First-principles data

Task: estimate the r2SCAN+rVV10 result for BaAgPoF in P4/nmm.
Answer: convex hull distance ΔE_hull 0.0 meV per atom, atomization energy per atom 4.26 eV/atom, mass per unit volume 7.67 g/cc and E_form (SOC) -2.032 eV/atom

Q: What does DFT (r2SCAN) give for Sr3La2PuN6 in C2/m?
A: The convex hull distance ΔE_hull is 0.0 meV per atom, the atomization energy per atom is 4.97 eV/atom, the mass per unit volume is 6.81 g/cc and the E_form (SOC) is -1.241 eV/atom.

Task: estimate the r2SCAN+rVV10 result for K2ThSnTe4 in P2/m.
Answer: convex hull distance ΔE_hull 12 meV per atom, atomization energy per atom 3.87 eV/atom, mass per unit volume 5.27 g/cc and E_form (SOC) -1.155 eV/atom

Q: What does DFT (r2SCAN) give for MnGa2TeS3 in P1?
A: The convex hull distance ΔE_hull is 34 meV per atom, the atomization energy per atom is 3.65 eV/atom, the mass per unit volume is 4.07 g/cc and the E_form (SOC) is -0.781 eV/atom.

Q: What does r2SCAN+rVV10 give for AuK2P in Cmcm?
A: The convex hull distance ΔE_hull is 0.0 meV per atom, the atomization energy per atom is 2.88 eV/atom, the mass per unit volume is 4.67 g/cc and the E_form (SOC) is -0.578 eV/atom.

Q: What does r2SCAN+U give for CmV(PO4)2 in C2?
A: The convex hull distance ΔE_hull is 26 meV per atom, the mass per unit volume is 5.54 g/cc, the total moment μ_tot is 0.00 μB per formula unit and the E_form (SOC) is -2.880 eV/atom.

Task: estimate the DFT (r2SCAN) result for Cu2GeTeS2 in Imm2.
Answer: convex hull distance ΔE_hull 25 meV per atom, atomization energy per atom 3.61 eV/atom, mass per unit volume 5.19 g/cc and E_form (SOC) -0.298 eV/atom

Task: estimate the DFT (r2SCAN) result for Ba3Si2 in P43212.
Answer: convex hull distance ΔE_hull 0.0 meV per atom, atomization energy per atom 3.57 eV/atom and mass per unit volume 4.60 g/cc

Q: What does r2SCAN+rVV10 give for C12H12N2Te2 in P-1?
A: The convex hull distance ΔE_hull is 209 meV per atom, the atomization energy per atom is 4.79 eV/atom, the mass per unit volume is 2.33 g/cc and the E_form (SOC) is 0.036 eV/atom.

Q: What does r2SCAN+U give for TaCrSr4O8 in Cmmm?
A: The convex hull distance ΔE_hull is 0.0 meV per atom, the mass per unit volume is 6.07 g/cc and the E_form (SOC) is -3.178 eV/atom.

Q: What does DFT (r2SCAN) give for MgPb2Cs3F9 in P-3m1?
A: The convex hull distance ΔE_hull is 3 meV per atom, the atomization energy per atom is 4.13 eV/atom, the mass per unit volume is 5.81 g/cc and the E_form (SOC) is -2.930 eV/atom.

Q: What does DFT (r2SCAN) give for AuLi2K3F9 in C2/m?
A: The convex hull distance ΔE_hull is 31 meV per atom, the atomization energy per atom is 3.58 eV/atom, the mass per unit volume is 4.01 g/cc and the E_form (SOC) is -2.454 eV/atom.

Q: What does r2SCAN+rVV10 give for ZnYFrTe3 in Cmcm?
A: The convex hull distance ΔE_hull is 0.0 meV per atom, the mass per unit volume is 5.78 g/cc and the E_form (SOC) is -1.285 eV/atom.

Task: estimate the DFT (r2SCAN) result for YSi3N5 in P212121.
Answer: convex hull distance ΔE_hull 31 meV per atom, atomization energy per atom 6.11 eV/atom and mass per unit volume 3.97 g/cc

Q: What does r2SCAN+rVV10 give for PdPbRb2Br6 in Fm-3m?
A: The convex hull distance ΔE_hull is 65 meV per atom, the atomization energy per atom is 3.01 eV/atom, the mass per unit volume is 4.77 g/cc and the E_form (SOC) is -1.174 eV/atom.

Task: estimate the r2SCAN+rVV10 result for In2SiTe6 in C2/c.
Answer: convex hull distance ΔE_hull 121 meV per atom, atomization energy per atom 2.96 eV/atom, mass per unit volume 5.04 g/cc and E_form (SOC) -0.161 eV/atom

Task: estimate the r2SCAN+U result for RbTiP2O7 in P21/c.
Answer: convex hull distance ΔE_hull 0.0 meV per atom and mass per unit volume 3.28 g/cc

Q: What does r2SCAN+U+rVV10 give for NiP2F12 in P-1?
A: The convex hull distance ΔE_hull is 21 meV per atom and the mass per unit volume is 3.59 g/cc.

Q: What does DFT (r2SCAN) give for Na6Nb8O35P5 in R32?
A: The convex hull distance ΔE_hull is 0.0 meV per atom, the atomization energy per atom is 5.93 eV/atom and the mass per unit volume is 3.82 g/cc.

Q: What does r2SCAN+U+rVV10 give for FeAgRbBr5 in C2/c?
A: The convex hull distance ΔE_hull is 39 meV per atom and the mass per unit volume is 4.11 g/cc.

Q: What does r2SCAN+rVV10 give for BaYAuTe3 in P21/m?
A: The convex hull distance ΔE_hull is 18 meV per atom, the atomization energy per atom is 4.42 eV/atom, the mass per unit volume is 6.81 g/cc and the E_form (SOC) is -1.424 eV/atom.

Task: estimate the r2SCAN+rVV10 result for Pu2ThRb3Te6 in C2/m.
Answer: convex hull distance ΔE_hull 0.0 meV per atom, atomization energy per atom 4.08 eV/atom, mass per unit volume 6.17 g/cc and E_form (SOC) -1.437 eV/atom

Task: estimate the DFT (r2SCAN) result for InSb2O4Br in P4/mmm.
Answer: convex hull distance ΔE_hull 20 meV per atom, atomization energy per atom 3.96 eV/atom, mass per unit volume 6.58 g/cc and E_form (SOC) -1.421 eV/atom

Task: estimate the r2SCAN+rVV10 result for C4H14MoN2S4 in P-1.
Answer: convex hull distance ΔE_hull 60 meV per atom, atomization energy per atom 3.96 eV/atom and mass per unit volume 1.80 g/cc

Q: What does r2SCAN+rVV10 give for Cs3AlS3 in P21/c?
A: The convex hull distance ΔE_hull is 0.0 meV per atom, the atomization energy per atom is 3.71 eV/atom and the mass per unit volume is 3.72 g/cc.

Task: estimate the r2SCAN+rVV10 result for CeKSiSe4 in P21.
Answer: convex hull distance ΔE_hull 0.0 meV per atom, atomization energy per atom 4.43 eV/atom and mass per unit volume 4.36 g/cc

Task: estimate the r2SCAN+rVV10 result for C12H12N6O8 in P21/c.
Answer: convex hull distance ΔE_hull 236 meV per atom, atomization energy per atom 4.95 eV/atom and mass per unit volume 1.75 g/cc

Task: estimate the DFT (r2SCAN) result for LaIO5 in C2/c.
Answer: convex hull distance ΔE_hull 61 meV per atom, atomization energy per atom 4.33 eV/atom, mass per unit volume 5.36 g/cc and E_form (SOC) -1.546 eV/atom

Q: What does r2SCAN+U+rVV10 give for Fe2AgKI8 in P-3?
A: The convex hull distance ΔE_hull is 63 meV per atom, the mass per unit volume is 4.60 g/cc and the E_form (SOC) is -0.476 eV/atom.

Q: What does r2SCAN+rVV10 give for CaNaI3 in P-6c2?
A: The convex hull distance ΔE_hull is 44 meV per atom, the atomization energy per atom is 3.20 eV/atom, the mass per unit volume is 3.89 g/cc and the E_form (SOC) is -1.636 eV/atom.

Q: What does DFT (r2SCAN) give for Ag3F8 in P21/c?
A: The convex hull distance ΔE_hull is 0.0 meV per atom, the atomization energy per atom is 2.65 eV/atom and the mass per unit volume is 5.28 g/cc.

Q: What does r2SCAN+rVV10 give for Bi2NdTl3S6 in C2/m (remark: 4f levels left out)?
A: The convex hull distance ΔE_hull is 0.0 meV per atom, the mass per unit volume is 7.00 g/cc and the E_form (SOC) is -0.817 eV/atom.